Simulation summary

According to diffusion Monte Carlo on cohesion (with LDA's fixed nodes, against r2SCAN), BaAl(BO3)F2 (P-62c, hexagonal) has a ΔE_coh (DMC − DFT) of -0.06 eV per atom.

At the diffusion Monte Carlo on cohesion (with LDA's fixed nodes, against r2SCAN+rVV10) level, BaS2 (C2/c) shows a ΔE_coh (DMC − DFT) of -0.24 eV per atom.

At the diffusion Monte Carlo on cohesion (with LDA's fixed nodes, against r2SCAN) level, AlSi4C4N (R3m) shows a ΔE_coh (DMC − DFT) of 0.05 eV per atom.

At the diffusion Monte Carlo on cohesion (with LDA's fixed nodes, against r2SCAN) level, Mg2Be2ON2 (R-3m, rhombohedral) shows a ΔE_coh (DMC − DFT) of -0.17 eV per atom.